DFT results

AgVF7 (P2_1), element: Ag; PBEsol+U+V (U and V by linear response); largest atomic magnetic moment from PBEsol+U+V: 0.54 Bohr magnetons
CaMgFeF6 (P312); PBEsol+U+V (U and V by linear response); largest atomic magnetic moment from PBEsol+U+V: 3.40 Bohr magnetons
NiCr2Se2S2 (C2/m), element: Ni; PBEsol+U+V (U and V by linear response); largest atomic magnetic moment from PBEsol+U+V: 3.20 Bohr magnetons
zinc-blende CoO (F-43m), element: Co; PBEsol+U+V (U and V by linear response); largest atomic magnetic moment from PBEsol+U+V: 2.44 Bohr magnetons